Li2Mg2Te3 in Cmcm, no. 63
functional: r²SCAN
density ρ: 3.40 g/cm³
decomposition energy (negative if stable): 83 meV atom⁻¹
E_coh per atom: 2.95 eV atom⁻¹

MoCrMn4 in F-43m, no. 216
functional: r²SCAN
mean atomic volume: 13.8 Å³/atom

VPdPt2 in P4/mmm, no. 123
functional: r²SCAN+SOC
magnetic anisotropy constant K: -2.18 MJ/m³
magnetocrystalline anisotropy (MCA): -0.80 meV per magnetic atom
spin magnetization μ₀M: 0.27 T

Ge3S2Cl2 in C2/m
functional: r²SCAN+rVV10
effective mass of electrons in the layer plane: 0.35 m0
m*_DOS (electrons): 0.33 m0
conduction-band effective DOS at room temperature: 4.7e+18 per cm³
splitting between the lowest and second-lowest conduction bands: 1.09 eV
effective mass (holes): 0.80 m0
in-plane hole effective mass: 0.78 m0

Au5Ge2Sb2 in C2/m, no. 12
functional: r²SCAN
ε2 at 0.5 eV excluding the intraband (Drude) term: 77
ε2 at 0.75 eV excluding the intraband (Drude) term: 57
ε2 at 1 eV excluding the intraband (Drude) term: 38
ε2 at 1.25 eV excluding the intraband (Drude) term: 33
ε2 at 1.5 eV excluding the intraband (Drude) term: 27
ε2 at 2 eV excluding the intraband (Drude) term: 22

Cs2NaDyBr6 in Fm-3m, no. 225
functional: r²SCAN+rVV10
remark: 4f levels left out
convex hull distance ΔE_hull: 0.0 meV atom⁻¹
density ρ: 4.40 g/cm³

Na2Cr2AsSe6 in C2/m, no. 12
functional: r²SCAN
magnetization: 0.23 T

Hf2Cu2Ga3 in Cmcm, no. 63
functional: r²SCAN
density of states at the Fermi energy including spin-orbit interaction: 0.23 per eV per atom

AsPO5 in P2_12_12_1, no. 19, neutral O vacancy, Wyckoff position 4a at (0.09, 0.82, 0.04), O-rich limit
functional: r²SCAN
energy of formation with atoms fixed at their unrelaxed positions: 3.37 eV
Δμ_tot: 0.0 Bohr magnetons

trigonal Ti2O(0001)/rhombohedral YOF(0001)
functional: r²SCAN+rVV10
remark: this method failed a lab check: work of separation
work of separation W_sep: 0.979 J/m^2

Si28.6Ca7.1O64.3 glass
functional: r²SCAN+rVV10
remark: a learned potential made the glass
cv (harmonic, 500 K): 0.943 J g⁻¹ K⁻¹
cv (harmonic, 600 K): 1.00 J g⁻¹ K⁻¹

InAlS2 in Ima2, no. 46
functional: GGA-PBEsol
remark: without LO-TO splitting
highest Γ-point phonon frequency: 472 cm-1

TmFe2Si2 in I4/mmm, no. 139
functional: r²SCAN
unscreened Drude plasma frequency ħω_p: 4.06 eV
smallest principal value of unscreened ħω_p: 3.55 eV
ħω of the lowest plasmon: 17.30 eV
solar-weighted absorptance of an optically thick sample: 47 %
VLT (10 nm film): 31 %
hyperbolic window width: 0.00 eV

YCoTeO6 in P-31c, no. 163
functional: r²SCAN+U
largest ωLO among the polar modes: 747 cm-1

CrGeS3 in P2_1/m, no. 11, evaluated at temperature T = 600 K
functional: r²SCAN+rVV10
lattice heat conductivity: 3.8 W m-1 K-1
κL (isotopically pure): 3.8 W m-1 K-1
κL at 100 nm grain size: 3.0 W m-1 K-1
thermal diffusivity due to phonons: 1.7 mm²/s
constant-volume volumetric heat capacity ρc_v: 2.15 MJ/(m³ K)
anharmonic linewidth/frequency (heat-capacity-weighted, %): 2.1

Ba3Ca4Au4 in Immm
functional: r²SCAN
VLT (10 nm film): 49 %
hyperbolic window width: 0.00 eV
interband ε2 averaged over 800–2500 nm: 33